First-principles data

TiV<sub>8</sub>Mo<sub>3</sub> (No. 156)
functional: DFT (r2SCAN)
unscreened plasma energy of free electrons: 3.13 eV
least unscreened plasma energy over polarisations: 2.04 eV
lowest plasmon: 10.18 eV
sunlight absorbed by an opaque piece: 37 %
daylight through a 10 nm film: 12 %
width of hyperbolic range: 0.00 eV

Cu<sub>4</sub>ZnS<sub>4</sub> (No. 121)
functional: DFT (r2SCAN)
unscreened plasma energy of free electrons: 4.07 eV
lowest plasmon: 1.79 eV
width of clear window above plasmon: 0.58 eV
sunlight absorbed by an opaque piece: 52 %
daylight through a 10 nm film: 91 %
width of hyperbolic range: 0.00 eV

MgHf<sub>3</sub>Zr<sub>4</sub>N<sub>8</sub> (No. 166)
functional: DFT (r2SCAN)
unscreened plasma energy of free electrons: 6.04 eV
least unscreened plasma energy over polarisations: 5.56 eV
lowest plasmon: 2.86 eV
width of clear window above plasmon: 0.10 eV
plasmonic quality −ε1/ε2 at 633 nm: 3.8
sunlight absorbed by an opaque piece: 23 %

Ca2ZnSb (Amm2)
functional: r2SCAN+rVV10
unscreened plasma energy of free electrons: 2.59 eV
least unscreened plasma energy over polarisations: 1.03 eV
lowest plasmon: 12.50 eV
sunlight absorbed by an opaque piece: 57 %
daylight through a 10 nm film: 28 %
width of hyperbolic range: 0.88 eV

HfTa2Mo (P4/mmm)
functional: DFT (r2SCAN)
unscreened plasma energy of free electrons: 6.11 eV
least unscreened plasma energy over polarisations: 4.97 eV
lowest plasmon: 13.81 eV
sunlight absorbed by an opaque piece: 39 %
daylight through a 10 nm film: 20 %
width of hyperbolic range: 0.00 eV

Ag<sub>3</sub>Au<sub>2</sub>Zn<sub>4</sub> (No. 12)
functional: DFT (r2SCAN)
unscreened plasma energy of free electrons: 8.67 eV
least unscreened plasma energy over polarisations: 7.95 eV
plasmonic quality −ε1/ε2 at 633 nm: 6.8
sunlight absorbed by an opaque piece: 16 %
daylight through a 10 nm film: 56 %
width of hyperbolic range: 0.00 eV

Mn<sub>3</sub>Si<sub>4</sub> (No. 139)
functional: DFT (r2SCAN)
unscreened plasma energy of free electrons: 2.93 eV
least unscreened plasma energy over polarisations: 1.36 eV
lowest plasmon: 23.64 eV
sunlight absorbed by an opaque piece: 55 %
daylight through a 10 nm film: 22 %
width of hyperbolic range: 0.00 eV

Sr<sub>3</sub>LaY<sub>3</sub>Te<sub>8</sub> (No. 166)
functional: r2SCAN+rVV10
unscreened plasma energy of free electrons: 2.87 eV
least unscreened plasma energy over polarisations: 2.59 eV
lowest plasmon: 1.17 eV
width of clear window above plasmon: 1.21 eV
sunlight absorbed by an opaque piece: 72 %
daylight through a 10 nm film: 79 %

VNi4Pt3 (I4/mmm)
functional: DFT (r2SCAN)
unscreened plasma energy of free electrons: 4.05 eV
least unscreened plasma energy over polarisations: 3.41 eV
lowest plasmon: 23.02 eV
plasmonic quality −ε1/ε2 at 633 nm: 0.51
sunlight absorbed by an opaque piece: 27 %
daylight through a 10 nm film: 14 %

SrCu4F12 (Im-3)
functional: DFT (r2SCAN)
unscreened plasma energy of free electrons: 2.07 eV
lowest plasmon: 2.52 eV
interband onset: 1.76 eV
width of clear window above plasmon: 8.83 eV
sunlight absorbed by an opaque piece: 66 %
daylight through a 10 nm film: 71 %

PtAg<sub>5</sub>Zn<sub>6</sub> (No. 71)
functional: DFT (r2SCAN)
unscreened plasma energy of free electrons: 7.60 eV
least unscreened plasma energy over polarisations: 6.95 eV
lowest plasmon: 11.13 eV
plasmonic quality −ε1/ε2 at 633 nm: 4.4
sunlight absorbed by an opaque piece: 18 %
daylight through a 10 nm film: 56 %

CsCl-type LiHg
functional: DFT (r2SCAN)
unscreened plasma energy of free electrons: 8.39 eV
lowest plasmon: 5.92 eV
plasmonic quality −ε1/ε2 at 633 nm: 0.99
sunlight absorbed by an opaque piece: 19 %
daylight through a 10 nm film: 24 %
mean interband ε2 from 800 to 2500 nm: 13